{"compound": "Ti₂Se₃", "space_group": "R3̄", "method": "r²SCAN", "mean field temperature [K]": 109, "Curie Weiss temperature [K]": 79, "magnon bandwidth [meV]": 228}
{"compound": "SrMg₁₄NiO₁₆", "space_group": "P4/mmm", "method": "r²SCAN", "mean field temperature [K]": 219, "Curie Weiss temperature [K]": -207, "magnon bandwidth [meV]": 60, "fastest magnon speed [km/s]": 39}
{"compound": "FrFeS₂", "space_group": "C2/c", "method": "r²SCAN", "mean field temperature [K]": 1910, "Curie Weiss temperature [K]": -2170, "magnon bandwidth [meV]": 222, "fastest magnon speed [km/s]": 94, "slowest magnon speed [km/s]": 9.1}
{"compound": "Mg₃Ni₃PdO₈", "space_group": "R3̄m", "method": "r²SCAN+U", "mean field temperature [K]": 33, "Curie Weiss temperature [K]": 18, "magnon bandwidth [meV]": 16, "fastest magnon speed [km/s]": 1.4}
{"compound": "YScCo₂Ge₂", "space_group": "P3̄m1", "method": "r²SCAN", "mean field temperature [K]": 276, "Curie Weiss temperature [K]": 276, "magnon bandwidth [meV]": 416}
{"compound": "Sr₂Fe₂F₁₀·H₂O", "space_group": "Cmce", "method": "r²SCAN+U", "mean field temperature [K]": 161, "Curie Weiss temperature [K]": -83, "magnon bandwidth [meV]": 17}
{"compound": "Rb₃LiCd₂F₉", "space_group": "P3̄m1", "method": "r²SCAN", "mean field temperature [K]": 211, "Curie Weiss temperature [K]": 208, "magnon bandwidth [meV]": 1580}
{"compound": "Sc₄Mg₃Pt", "space_group": "P4/mmm", "method": "r²SCAN", "mean field temperature [K]": 86, "Curie Weiss temperature [K]": 73, "magnon bandwidth [meV]": 240}
{"compound": "V6AlP", "space_group": "Pm-3", "method": "r²SCAN", "mean field temperature [K]": 17, "Curie Weiss temperature [K]": 17, "magnon bandwidth [meV]": 79}
{"compound": "VMoO5", "space_group": "Cm", "method": "r²SCAN", "mean field temperature [K]": 159, "Curie Weiss temperature [K]": -120, "magnon bandwidth [meV]": 113, "fastest magnon speed [km/s]": 57}
{"compound": "AuZrF₆", "space_group": "P1̄", "method": "r²SCAN+rVV10", "mean field temperature [K]": 21, "Curie Weiss temperature [K]": -21, "magnon bandwidth [meV]": 11, "fastest magnon speed [km/s]": 12, "slowest magnon speed [km/s]": 0.79}
{"compound": "Sc2Fe5C4", "space_group": "Fmmm", "method": "r²SCAN", "mean field temperature [K]": 619, "Curie Weiss temperature [K]": 309, "magnon bandwidth [meV]": 417}
{"compound": "FeC6O4Cl2·3H2O", "space_group": "C2/c", "method": "r²SCAN+U+rVV10", "mean field temperature [K]": 12, "Curie Weiss temperature [K]": 12}
{"compound": "CsFeS2", "space_group": "Immm", "method": "r²SCAN", "mean field temperature [K]": 2010, "Curie Weiss temperature [K]": -2330}
{"compound": "Tl₂VHCl₆", "space_group": "P2₁/c", "method": "r²SCAN+U+rVV10", "mean field temperature [K]": 2.2, "Curie Weiss temperature [K]": 2.2, "magnon bandwidth [meV]": 1.2}
{"compound": "YZrBi", "space_group": "P4/nmm", "method": "r²SCAN", "mean field temperature [K]": 77, "magnon bandwidth [meV]": 265}
{"compound": "Rb₃KHg₂F₉", "space_group": "P3̄m1", "method": "r²SCAN", "mean field temperature [K]": 307, "Curie Weiss temperature [K]": 272}
{"compound": "Ca₂Fe(BO₃)₂", "space_group": "C2/m", "method": "r²SCAN+U", "mean field temperature [K]": 26, "Curie Weiss temperature [K]": -23}
{"compound": "Ca3CoIn3Sn2", "space_group": "P-62m", "method": "r²SCAN", "remark": "With all its spins parallel, the crystal lies 80 meV per spin above this order in r2SCAN, which is far less than in the model. So its spins don't follow the model, and none of these values can be relied on", "mean field temperature [K]": 610, "Curie Weiss temperature [K]": -666}
{"compound": "KNa₄Ag₃F₁₂", "space_group": "Im3̄", "method": "r²SCAN", "mean field temperature [K]": 1.2, "Curie Weiss temperature [K]": 1.2, "magnon bandwidth [meV]": 1.4}
{"compound": "Fe₂VSe₃", "space_group": "P2₁/m", "method": "r²SCAN", "mean field temperature [K]": 2040, "magnon bandwidth [meV]": 683}
{"compound": "V₂FeRh", "space_group": "P4/mmm", "method": "r²SCAN", "mean field temperature [K]": 1120, "magnon bandwidth [meV]": 469}
{"compound": "RhPd₂Pt", "space_group": "P4/mmm", "method": "r²SCAN", "mean field temperature [K]": 915, "Curie Weiss temperature [K]": 825, "magnon bandwidth [meV]": 947}
{"compound": "distrontium cuprate", "space_group": "Immm", "method": "r²SCAN", "mean field temperature [K]": 467, "Curie Weiss temperature [K]": -345, "magnon bandwidth [meV]": 498, "fastest magnon speed [km/s]": 290}
{"compound": "Sr₂CrSbO₆", "space_group": "P2₁/c", "method": "r²SCAN+U", "mean field temperature [K]": 6.0, "Curie Weiss temperature [K]": -0.22}
{"compound": "VWCo6", "space_group": "P-6m2", "method": "r²SCAN", "mean field temperature [K]": 507, "Curie Weiss temperature [K]": -615}
{"compound": "VCr₂Si₆", "space_group": "C222", "method": "r²SCAN", "mean field temperature [K]": 91, "Curie Weiss temperature [K]": 91, "magnon bandwidth [meV]": 167}
{"compound": "Ti₂ICl₅", "space_group": "Amm2", "method": "r²SCAN+U+rVV10", "mean field temperature [K]": 559, "Curie Weiss temperature [K]": -475, "magnon bandwidth [meV]": 310, "fastest magnon speed [km/s]": 140}
{"compound": "FrVCl₃", "space_group": "P6₃/mmc", "method": "r²SCAN+U+rVV10", "mean field temperature [K]": 491, "Curie Weiss temperature [K]": -522, "magnon bandwidth [meV]": 82, "fastest magnon speed [km/s]": 37}
{"compound": "Cs2CrAs2", "space_group": "Ibam", "method": "r²SCAN", "mean field temperature [K]": 1490, "Curie Weiss temperature [K]": 1490, "magnon bandwidth [meV]": 691}